First-principles data

InSbS (space group C2/m)
functional: HSE06, on the structure from r2SCAN+rVV10
optical dielectric constant ε∞ calculated with HSE06: 7.99